Simulation summary

r2SCAN run on SnGe2O6 in C2/c finished: avg. Bader vol. (Sn) = 10.2 Å³, avg. Bader vol. (Ge) = 7.4 Å³, avg. Bader vol. (O) = 15.5 Å³
r2SCAN run on Pd7InSi2 in I4/mmm finished: avg. Bader vol. (Pd) = 17.2 Å³, avg. Bader vol. (In) = 15.0 Å³, avg. Bader vol. (Si) = 10.1 Å³
r2SCAN run on Th2TiN4 in Cmce finished: avg. Bader vol. (Th) = 18.4 Å³, avg. Bader vol. (Ti) = 7.0 Å³, avg. Bader vol. (N) = 13.4 Å³
r2SCAN run on Ni4IrGa5 in P4/mmm finished: avg. Bader vol. (Ni) = 12.1 Å³, avg. Bader vol. (Ir) = 17.8 Å³, avg. Bader vol. (Ga) = 11.4 Å³
r2SCAN run on LiInAs in P-3m1 finished: avg. Bader vol. (Li) = 3.8 Å³, avg. Bader vol. (In) = 26.8 Å³, avg. Bader vol. (As) = 38.0 Å³
r2SCAN run on Tl3Fe2S4 in Pnma finished: avg. Bader vol. (Tl) = 29.7 Å³, avg. Bader vol. (Fe) = 12.0 Å³, avg. Bader vol. (S) = 28.3 Å³
r²SCAN+rVV10 run on Ca2GaGeAs in P21/m finished: avg. Bader vol. (Ca) = 15.2 Å³, avg. Bader vol. (Ga) = 23.2 Å³, avg. Bader vol. (Ge) = 38.6 Å³, avg. Bader vol. (As) = 35.3 Å³
r2SCAN run on ScHf2Pd9 in P4/mmm finished: avg. Bader vol. (Sc) = 10.0 Å³, avg. Bader vol. (Hf) = 12.4 Å³, avg. Bader vol. (Pd) = 17.1 Å³
r2SCAN run on SrIrBN in P4/nmm finished: avg. Bader vol. (Sr) = 16.4 Å³, avg. Bader vol. (Ir) = 18.6 Å³, avg. Bader vol. (B) = 4.9 Å³, avg. Bader vol. (N) = 17.4 Å³
r2SCAN run on Ir6Zn5Si in Immm finished: avg. Bader vol. (Ir) = 17.5 Å³, avg. Bader vol. (Zn) = 9.5 Å³, avg. Bader vol. (Si) = 8.0 Å³
r²SCAN+rVV10 run on RbBeTiTe3 in P2_1/m finished: avg. Bader vol. (Rb) = 28.6 Å³, avg. Bader vol. (Be) = 3.0 Å³, avg. Bader vol. (Ti) = 12.0 Å³, avg. Bader vol. (Te) = 44.2 Å³
r²SCAN+rVV10 run on La4SiBiN in Cmcm finished: avg. Bader vol. (La) = 25.2 Å³, avg. Bader vol. (Si) = 41.2 Å³, avg. Bader vol. (Bi) = 45.6 Å³, avg. Bader vol. (N) = 14.9 Å³